Calculated properties

| crystal | symmetry | method | remark | formation energy [eV per atom] | measured |
|---|---|---|---|---|---|
| L12 trinickel silicide | - | GGA-PBEsol | - | -0.52 | formation enthalpy = -149 kJ/mol (298 K) |
| orthorhombic Ca₂PtP | Amm2, #38 | HSE | - | -1.05 | - |
| hexagonal MnNi₆Sn | P-6m2, #187 | r²SCAN | - | -0.11 | - |
| Nb3CrC4 | Pm-3m | GGA-PBEsol | - | -0.39 | - |
| orthorhombic Na₃TaSe₂S₂ | Fmm2, #42 | r2SCAN+rVV10 | - | -1.23 | - |
| PtCo2Ge4 | R-3m | DFT-LDA | doubtful: it includes the strain energy of another functional's geometry | -0.33 | - |
| Ba3Sr4Ag4 | Immm | r²SCAN | - | -0.15 | - |
| monoclinic In₅Ga₄Bi₂ | C2/m, #12 | r²SCAN | - | 0.07 | - |
| BaSiS3 | C2/m | MACE-MPA-0 (machine-learned potential) | - | -1.33 | - |
| MnSi35C36 | P3m1 | r²SCAN | - | -0.25 | - |
| antiperovskite Mg3NAs | Pm-3m | HSE | doubtful: it includes the strain energy of another functional's geometry | -0.84 | - |
| U2Pd2In | P4/mbm | r²SCAN | - | -0.45 | - |
| tetragonal Nb₂Pd₃Ag | P4mm, #99 | rMS-RPBEl | - | -0.25 | - |
| triclinic CuC₂NH₂I | P-1, #2 | DFT-LDA | doubtful: it includes the strain energy of another functional's geometry | -0.17 | - |
| CsCdAs | P63/mmc | r2SCAN+rVV10 | - | -0.53 | - |
| monoclinic Ba₂OAtF | C2/m, #12 | r2SCAN+rVV10 | - | -3.02 | - |
| tetragonal Ag₂ZnSn | I-4m2, #119 | DFT-LDA | doubtful: it includes the strain energy of another functional's geometry | 0.06 | - |
| orthorhombic La₂RhAu | Amm2, #38 | revTPSS | doubtful: it includes the strain energy of another functional's geometry | -0.65 | - |
| monoclinic AgTcCl₆ | C2/m, #12 | r2SCAN+rVV10 | - | -0.85 | - |
| orthorhombic Ag₃GeF₈ | C222, #21 | r²SCAN | - | -1.81 | - |
| monoclinic Hf₂S₃Se | Pm, #6 | optB88-vdW | doubtful: it includes the strain energy of another functional's geometry | -1.69 | - |
| orthorhombic YSeI | Pmmn, #59 | r2SCAN+D3(BJ) | - | -2.10 | - |
| hexagonal YSc₁₁ | P6/mmm, #191 | r²SCAN | - | 0.07 | - |
| cubic FeRuSi₂ | Fm-3m, #225 | r²SCAN | - | -0.39 | - |